{"formula": "ZrHf2C3", "sg": "P-3m1", "xc": "DFT (r2SCAN)", "isochoric heat capacity (50 K) [J/(mol K)]": 16.2, "isochoric heat capacity (100 K) [J/(mol K)]": 47.4, "isochoric heat capacity (200 K) [J/(mol K)]": 88.2, "isochoric heat capacity (298 K) [J/(mol K)]": 112.8, "isochoric heat capacity (600 K) [J/(mol K)]": 138.0, "isochoric heat capacity (1000 K) [J/(mol K)]": 145.2}
{"formula": "RhPd3", "sg": "C2/m", "xc": "PBEsol+DMFT", "electronic heat capacity coefficient γ [mJ/(mol K²)]": 24.912}
{"formula": "RhPtZnIn", "sg": "F-43m", "xc": "DFT (r2SCAN)", "energy above hull [meV/atom]": 66, "cohesive energy [eV/atom]": 4.26, "states at Fermi level [per eV per atom]": 0.57, "unenhanced Sommerfeld coefficient [mJ/(mol K²)]": 5.36, "density [g/cm³]": 12.88, "formation energy with spin-orbit coupling [eV/atom]": -0.491}
{"formula": "Ta2GaAu2Se4", "sg": "P3m1", "xc": "r2SCAN+rVV10", "energy above hull [meV/atom]": 99, "cohesive energy [eV/atom]": 4.81, "states at Fermi level [per eV per atom]": 0.42, "unenhanced Sommerfeld coefficient [mJ/(mol K²)]": 9.00, "density [g/cm³]": 10.11, "formation energy with spin-orbit coupling [eV/atom]": -0.567}
{"formula": "MoCo", "sg": "Pm-3m", "xc": "PBEsol+DMFT", "remark": "not the ground state", "electronic heat capacity coefficient γ [mJ/(mol K²)]": 27.90}
{"formula": "InRh2Ta2", "sg": "I4/mmm", "xc": "PBEsol+DMFT", "electronic heat capacity coefficient γ [mJ/(mol K²)]": 9.845}
{"formula": "Hg3Ag4KF12", "sg": "Im-3", "xc": "DFT (r2SCAN)", "energy above hull [meV/atom]": 68, "cohesive energy [eV/atom]": 2.73, "states at Fermi level [per eV per atom]": 0.29, "unenhanced Sommerfeld coefficient [mJ/(mol K²)]": 13.8, "density [g/cm³]": 6.63, "formation energy with spin-orbit coupling [eV/atom]": -1.509}
{"formula": "EuO", "sg": "Fm-3m", "xc": "DFT (r2SCAN)", "energy above hull [meV/atom]": 0.0, "cohesive energy [eV/atom]": 5.54, "states at Fermi level [per eV per atom]": 0.47, "unenhanced Sommerfeld coefficient [mJ/(mol K²)]": 2.20, "density [g/cm³]": 8.68, "observed": "density 8122 kg/m³ (B1 (NaCl))"}
{"formula": "RhLaAs", "sg": "P6_3/mmc", "xc": "PBEsol+DMFT", "electronic heat capacity coefficient γ [mJ/(mol K²)]": 7.035}
{"formula": "Ru2SrGe2 (001) surface", "sg": "Fddd", "case": "slab thickness = 9.7 Å", "xc": "PBEsol+DMFT", "electronic heat capacity coefficient γ [mJ/(mol K²)]": 5.350}
{"formula": "Sc3Zr3MnAs2", "sg": "P-62m", "xc": "DFT (r2SCAN)", "energy above hull [meV/atom]": 74, "cohesive energy [eV/atom]": 4.94, "states at Fermi level [per eV per atom]": 0.62, "unenhanced Sommerfeld coefficient [mJ/(mol K²)]": 13.14, "density [g/cm³]": 5.73}
{"formula": "TlLiO2", "sg": "I4_1/amd", "xc": "DFT (r2SCAN)", "isochoric heat capacity (50 K) [J/(mol K)]": 26.0, "isochoric heat capacity (100 K) [J/(mol K)]": 49.2, "isochoric heat capacity (200 K) [J/(mol K)]": 76.0, "isochoric heat capacity (298 K) [J/(mol K)]": 87.2, "isochoric heat capacity (600 K) [J/(mol K)]": 96.4, "isochoric heat capacity (1000 K) [J/(mol K)]": 98.4}
{"formula": "FeCsO2", "sg": "Pbca", "case": "temperature: 300", "xc": "PET-OMat, anharmonic (SCPH), at 300 K, on a structure that the potential relaxed and DFT didn't", "volume at 300 K by SCPH in a learned potential [Å³ per atom]": 19.84, "vibrational entropy at 300 K by SCPH in a learned potential [J/(mol K)]": 127.6}
{"formula": "RhSr", "sg": "P6_3/mmc", "xc": "DFT (r2SCAN)", "energy above hull [meV/atom]": 4, "cohesive energy [eV/atom]": 3.86, "states at Fermi level [per eV per atom]": 0.35, "unenhanced Sommerfeld coefficient [mJ/(mol K²)]": 1.64, "density [g/cm³]": 5.79}
{"formula": "VCrO3", "sg": "R3c", "xc": "r2SCAN+U", "isochoric heat capacity (50 K) [J/(mol K)]": 4.5, "isochoric heat capacity (100 K) [J/(mol K)]": 24.5, "isochoric heat capacity (200 K) [J/(mol K)]": 67.0, "isochoric heat capacity (298 K) [J/(mol K)]": 91.0, "isochoric heat capacity (600 K) [J/(mol K)]": 114.5, "isochoric heat capacity (1000 K) [J/(mol K)]": 121.0}
{"formula": "K2FeSO4F3", "sg": "Pbcn", "xc": "r2SCAN+U", "isochoric heat capacity (50 K) [J/(mol K)]": 56, "isochoric heat capacity (100 K) [J/(mol K)]": 116, "isochoric heat capacity (200 K) [J/(mol K)]": 177, "isochoric heat capacity (298 K) [J/(mol K)]": 209, "isochoric heat capacity (600 K) [J/(mol K)]": 250, "isochoric heat capacity (1000 K) [J/(mol K)]": 264}